DFT results

SrLaGa3O7 (strontium lanthanum gallium oxide) (Cmm2, #35) by r2SCAN → max. EO coefficient rij 0.88 pm/V, maximum electro-optic figure of merit n³r 5.69 pm/V, highest n³r normalized by the relative permittivity in the field direction 0.44 pm/V
alpha-Na2S2 (P-62m, #189) by r2SCAN → max. EO coefficient rij 0.14 pm/V, maximum electro-optic figure of merit n³r 0.69 pm/V, highest n³r normalized by the relative permittivity in the field direction 0.13 pm/V
Ba4SbAsO (I4mm) by r²SCAN and r²SCAN+rVV10 → max. EO coefficient rij 5.52 pm/V, maximum electro-optic figure of merit n³r 114 pm/V, highest n³r normalized by the relative permittivity in the field direction 6.93 pm/V
CaZnO2 (Pna21) by r2SCAN → max. EO coefficient rij 1.22 pm/V, maximum electro-optic figure of merit n³r 8.19 pm/V, highest n³r normalized by the relative permittivity in the field direction 0.78 pm/V
Li2VO2(PO4) (Pna21) by r2SCAN → max. EO coefficient rij 2.84 pm/V, maximum electro-optic figure of merit n³r 17.3 pm/V, highest n³r normalized by the relative permittivity in the field direction 2.08 pm/V
LiGe2N3 (Cmc21, #36) by r2SCAN → max. EO coefficient rij 0.75 pm/V, maximum electro-optic figure of merit n³r 8.16 pm/V, highest n³r normalized by the relative permittivity in the field direction 0.86 pm/V